Simulation summary

| Formula | Space group | Case | Theory | Remark | Result |
|---|---|---|---|---|---|
| β-NiC2O4 (010) surface | - | terminated by 2 O over C | r²SCAN+U | - | energy of filled surface states above the top of the valence band 0.37 eV; tensile surface stress τ averaged over in-plane directions 0.7 N/m |
| YbPd(110)/YScO3(001) interface | - | - | r²SCAN+rVV10 | this method failed a lab check: work of separation | work of separation W_sep 1.92 J/m2 |
| Hf2ON2 | P1 | - | DFT-r2SCAN | - | B/G 2.09; speed of sound (longitudinal) 5.93 km s⁻¹; transverse sound velocity 3.21 km s⁻¹; average sound velocity 3.58 km s⁻¹; characteristic Debye temperature Θ 457 K; κ_min 1.3 W/(m·K) |
| C5H6IN3O2 | P212121 | - | r²SCAN+rVV10 | - | principal EFG component V_zz at the I site 7.70 ×10²¹ V/m²; electric field gradient asymmetry η at the iodine nucleus 0.94; magnitude of the I quadrupole coupling constant 128 MHz; highest pure quadrupole resonance frequency of iodine 34.2 MHz |
| In3S2 | C2/m | - | DFT-r2SCAN | - | compression modulus 19 GPa |
| amorphous Hf60Al25Sc15 oxynitride with 50% N | - | - | r²SCAN+rVV10 | a learned potential made the glass | harmonic lattice specific heat C_V at 500 K 0.377 kJ/(kg K); harmonic lattice specific heat C_V at 600 K 0.391 kJ/(kg K) |
| La3Ni4P4 | Immm | (015) surface, no spin | DFT-r2SCAN | - | surface energy per unit area 1.1 J/m2 |
| Cs2K3NiAs2 | P63/mmc | - | r²SCAN+rVV10 | - | principal EFG component V_zz at the Cs site -2.71 ×10²¹ V/m²; electric field gradient asymmetry η at the cesium nucleus 0.34; magnitude of the Cs quadrupole coupling constant 0.225 MHz; highest pure quadrupole resonance frequency of cesium 0.048 MHz; principal EFG component V_zz at the Ni site -1.82 ×10²¹ V/m²; electric field gradient asymmetry η at the nickel nucleus 0.63 |
| I41/a HfGeO4(001) on P42/mnm SnO2(100) | - | - | r²SCAN+rVV10 | - | work of separation W_sep 0.644 J/m2; shortest interatomic distance across the interface 2.15 Å; interface dipole potential step ΔV -0.547 eV |
| C10H12AgN7O3 | P-1 | - | r²SCAN+rVV10 | - | principal EFG component V_zz at the Ag site -20.2 ×10²¹ V/m²; electric field gradient asymmetry η at the silver nucleus 0.39 |
| Zr2MoN | Immm | - | DFT-r2SCAN | - | DOS within ~0.2 eV of E_F 0.680 states/eV per atom; avg. Fermi velocity v_F 3.011 10⁵ m/s |
| WLiNaCl6 | P-31c | - | r²SCAN+U | - | energy offset ΔE to the next same-spin valence band 0.00 eV |
| In(110)/Ag2BaSnS4(010) Schottky contact, lattice match 3 | - | - | r²SCAN+rVV10 with HSE06 band edges | this method failed a lab check: a barrier's change between two metals on one substrate | electron injection barrier 0.496 eV; hole injection barrier 0.825 eV |
| Pb3NiHo5 | P63/mcm | - | DFT-r2SCAN | - | average atomic basin volume of holmium from Bader analysis 18.9 Å^3; average atomic basin volume of nickel from Bader analysis 23.0 Å^3; average atomic basin volume of lead from Bader analysis 39.7 Å^3 |
| Ir7Ni2CoFe2 | Cmmm | superlattice with a 1 + 1 repeat | DFT-r2SCAN | - | DOS within ~0.4 eV of E_F 0.976 states/eV per atom; spin polarisation in the vicinity of the Fermi level -3.24 %; max. atomic spin moment m_s 3.204 μB |
| eta-AuSn4 | Ccce | +3% uniaxial strain along [100], other dimensions held | DFT-r2SCAN | without LO-TO splitting | top zone-centre optical mode 125 cm⁻¹ |
| GeAsSe(001)/CdTe(110) interface | - | - | r²SCAN+rVV10 | - | work of separation W_sep 0.171 J/m2; shortest interatomic distance across the interface 3.54 Å; interface dipole potential step ΔV 0.0275 eV |
| CaTiTa2V2Co2Ru3Sb6 | P3m1 | temperature: 300 | Boltzmann equation in r²SCAN | - | average κ_L at 300 K (BTE, r2SCAN) 6.96 W/(m·K); lowest directional κ_L at 300 K (r2SCAN, phonon BTE) 2.99 W/(m·K); κ_L anisotropy (max/min) at 300 K from the r²SCAN phonon BTE 2.99; mean relative phonon linewidth at 300 K (BTE, r2SCAN) 0.62 %; relative coherence contribution to the lattice thermal conductivity at 300 K (BTE, r2SCAN) 2.35 % |
| Cr5Mo3 | P4/mmm | - | DFT-HSE06 | - | DOS within ~0.2 eV of E_F 0.326 states/eV per atom |
| GaAlAs2 | I-42d | on the lattice of GaAlP2 | DFT-HSE06 | - | computed lowest direct band-gap energy E_dir 1.860 eV |
| Ga4Pd2Sc3 | C2/m | - | DFT-r2SCAN | - | occupation n_4p per Ga atom 2.4; centre of gravity of the occupied Ga 4p states with respect to the Fermi energy -2.83 eV |
| SnSr3As4 | Pnma | O(As), 4c site (0.18, 0.25, 0.79), most favorable growth conditions for this defect | r²SCAN+rVV10 with HSE06 band edges | - | ΔE_f(q = +1) with the Fermi energy at the VBM 0.52 eV; ΔE_f(q = -1) with the Fermi energy at the VBM 1.77 eV |
| MnScO3 | P63cm | - | r²SCAN+U | - | mean linear expansion coefficient α at 100 K 2.0 10⁻⁶/K; mean linear expansion coefficient α at 200 K 5.5 10⁻⁶/K; mean linear expansion coefficient α at 300 K 7.3 10⁻⁶/K; mean linear expansion coefficient α at 400 K 8.2 10⁻⁶/K; mean linear expansion coefficient α at 500 K 8.7 10⁻⁶/K; mean linear expansion coefficient α at 700 K 9.1 10⁻⁶/K |
| CsCl-type IrZr | - | - | HSE06+D3 | - | spin magnetic moment μ_S on the iridium atom 0.34 μB |
| Bi3Ca2Sr3 | P63/mcm | - | r²SCAN+rVV10 | - | principal EFG component V_zz at the Sr site -3.97 ×10²¹ V/m²; electric field gradient asymmetry η at the strontium nucleus 0.46; magnitude of the Sr quadrupole coupling constant 29.3 MHz; highest pure quadrupole resonance frequency of strontium 4.80 MHz; principal EFG component V_zz at the Ca site 0.22 ×10²¹ V/m²; electric field gradient asymmetry η at the calcium nucleus 0.00 |
| SrY2TiN4 | Cmcm | - | DFT-r2SCAN | - | single-crystal elastic constant C44 37.9 GPa; single-crystal elastic constant C55 93.3 GPa; single-crystal elastic constant C66 64.9 GPa |
| ZrHfO4 | Pc | F(O)–Y(Hf) pair, modeled as an ordered alloy | DFT-HSE06 | - | M_tot (q = +1) 1 μB; M_tot (q = 0) 0 μB; M_tot (q = -2) 0 μB |
| AgInTeSe | Cc | holes | r²SCAN + spin-orbit coupling | The undoped crystal's own electrons and holes change the coefficient by 10 μV/K or more up to 10¹⁸ per cm³ at 600 K and up to 10¹⁹ at 900 K, and the second set's often at heavier doping and lower temperature too. Those values, of which some even have their sign reversed, hang on the gap, and on giving electrons and holes the same relaxation time. r2SCAN usually makes a gap too narrow. HSE06 gives these bands a gap of 0.81 eV | Seebeck coefficient S at T = 900 K and doping concentration 1e+18 cm⁻³ -130 μV/K; Seebeck coefficient S at T = 900 K and doping concentration 1e+19 cm⁻³ 317 μV/K; Seebeck coefficient S at T = 900 K and doping concentration 1e+20 cm⁻³ 264 μV/K; Seebeck coefficient S at T = 900 K and doping concentration 1e+21 cm⁻³ 118 μV/K |
| Ca2MgTe3 | Cmcm | - | optB88-vdW | - | computed energy band gap 2.2 eV |
| VMnCo4Si2 | R-3m | - | DFT-r2SCAN | - | compression modulus 232 GPa |
| CdZn2STe2 | P3m1 | (11-20) surface, 8.5 Å film | PBEsol+D3(BJ) | doubtful: it includes the strain energy of another functional's geometry | surface energy per unit area 0.6 J/m2 |
| Zn0.57Al0.18Si0.18Sn0.07O1.34 glass | - | - | DFT-r2SCAN | a learned potential made the glass | static dielectric constant 11.0 |